{"formula": "yttrium nickel phosphide YNi4P2", "sg": "No. 136", "xc": "r2SCAN, harmonic", "vibrational contribution to the entropy at 298 K using the r²SCAN functional [J/(mol K)]": 187.6, "highest Γ-point phonon frequency without LO-TO splitting (r2SCAN) [cm-1]": 363, "largest imaginary phonon frequency (r2SCAN, given as negative, 0 if none) [cm-1]": 0, "lowest Γ-point optical phonon frequency (r2SCAN, negative if imaginary) [cm-1]": 116, "mean phonon wavenumber at the r²SCAN level [cm-1]": 219, "r2SCAN zero-point vibrational energy [meV per atom]": 40.7}
{"formula": "La-Ni-Ga compound LaNi2Ga", "sg": "No. 194", "case": "(10-10)-oriented surface, 3.6 Å film", "xc": "PBEsol+DMFT", "coefficient of the T-linear term in the electronic heat capacity [mJ/(mol K²)]": 6.848}